SrCa2Zn2 (space group I4/mmm), (100) surface, 4.9 Å slab by r2SCAN -> calculated band gap 0.00 eV
CaSn2S3 (space group P21/m) by r2SCAN -> calculated band gap 1.14 eV
C14H14CdN4O4 (space group Iba2) by r²SCAN+rVV10 -> energy above hull 239 meV/atom, cohesive energy 4.88 eV/atom, density 1.95 g/cm³
Nb3Te4 (space group P63/m), Nb 3d level, reference: niobium, in space group 229 by r2SCAN -> binding energy from the Fermi level 203.24 eV, binding energy shift 0.94 eV, initial state part of the shift 1.08 eV, screening part of the shift -0.15 eV
Fe2Co3Ge (space group P-3m1) by r2SCAN -> states at the Fermi level 0.17 per eV per atom
SrSb2O6(11-20)/TiO2(101) [P42/mnm] stack by r²SCAN+rVV10 -> work of separation 1.42 J/m², shortest distance across 1.94 Å, interface dipole -0.306 eV
Cu8In (space group I4/mmm), (100) surface, 7.8 Å film by HISS (remark: doubtful: it includes the strain energy of another functional's geometry) -> surface energy 1.43 J/m2
Zn3Al2Se6 (space group R3), for T = 600 K by r2SCAN -> median free path (heat carriers) 63 nm, median speed (heat carriers) 2.2 km/s, median lifetime (heat carriers) 26 ps
Li3Er2BiS6 (space group C2/m) by r2SCAN (remark: 4f levels left out) -> energy above hull 3 meV/atom, density 5.11 g/cm³, formation energy with spin-orbit coupling -1.674 eV/atom
Ta4Rh5Sb5 (space group I-4) by r2SCAN -> electron mass (in the ab plane) 1.2 m_e, electron mass (along c) 0.40 m_e
La5Si3O13 (space group P63/m) by r2SCAN -> energy above hull 49 meV/atom, cohesive energy 6.86 eV/atom, density 5.47 g/cm³
ScHfIn6 (space group P4/mmm) by r2SCAN -> states at the Fermi level 0.31 per eV per atom